Simulation summary

Within r2SCAN meta-GGA, Ca8Mg5Zn in Cmmm is found to have a longest distance from Zn to its first shell of neighbours of 3.295 Å. α-zinc pyrovanadate (-1% [001] uniaxial strain) was studied in r2SCAN meta-GGA, where its longest distance from Zn to its first shell of neighbours equals 2.081 Å and its mean transverse strain equals 0.309 %. Zn3Cd2In2S8 in F222 ((001)-plane biaxial strain: -3.6%) was studied in HSE06 hybrid DFT, where its longest distance from Zn to its first shell of neighbours equals 2.416 Å and its strain normal to the (001) plane equals 4.059 %.